Simulation summary

Pd3Au3Cu3In2Sn (space group P-1) | SG4 | unit cell volume 188.8 Å³ | number of formula units Z 1
Y4Se3 (space group R-3m) | PET-OMat-S (machine-learned potential) | volume of the unit cell (hexagonal axes, 21 atoms) 543.2 Å³